| compound | symmetry | case | theory | remark | result |
|---|---|---|---|---|---|
| MnNi2 | Cmcm | - | MEAM (force field) | not the ground state | lowest optical phonon at the zone centre (negative if imaginary) 121.6 cm⁻¹ |
| Ta₃Cu₂ | I4/mmm | - | hybrid DFT (HSE06) | - | lowest optical phonon at the zone centre (negative if imaginary) 97.28 cm⁻¹ |
| dihafnium sulfide | P6₃/mmc | +1.2% biaxial strain in the (10-10) plane | hybrid DFT (HSE06) | - | lowest optical phonon at the zone centre (negative if imaginary) 77.71 cm⁻¹ |
| SrTiPt₂Ga | I4̄m2 | - | DFT-PBEsol | - | lowest optical phonon at the zone centre (negative if imaginary) 95.40 cm⁻¹ |
| Cu3Au-type Pt₃Mg | - | - | MACE-MPA-0 (machine-learned potential) | - | lowest optical phonon at the zone centre (negative if imaginary) 98.20 cm⁻¹ |
| Al₃B₂As₅ | Imm2 | - | DFT (r2SCAN) | - | lowest optical phonon at the zone centre (negative if imaginary) 82.61 cm⁻¹ |
| KAuP₂ | Cm | - | DFT-PBEsol | - | lowest optical phonon at the zone centre (negative if imaginary) 69.01 cm⁻¹ |
| AgSbSe | C2/m | on the lattice of AgSbTe | DFT (r2SCAN) | doubtful: a control may not isolate what it is meant to, or may not be quite as described | lowest optical phonon at the zone centre (negative if imaginary) 16.31 cm⁻¹ |
| ordered Hg₀.₄Zn₀.₆S₀.₄Te₀.₆ | R3m | +4.5% shear strain between [1-100] and [11-20] | Stillinger-Weber (force field) | - | lowest optical phonon at the zone centre (negative if imaginary) 28.19 cm⁻¹ |
| CuPN2 | I-42d | - | DFT-PBEsol | - | lowest optical phonon at the zone centre (negative if imaginary) 118.7 cm⁻¹; lattice thermal conductivity along the c axis at 300 K 17.86 W/(m K) |
| NbNi2In | Fm-3m | - | PET-OMat-S (machine-learned potential) | - | lowest optical phonon at the zone centre (negative if imaginary) 128.7 cm⁻¹ |
| BiSe₂S₃F | P1 | - | r²SCAN+D3(BJ) | - | lowest optical phonon at the zone centre (negative if imaginary) 30.15 cm⁻¹ |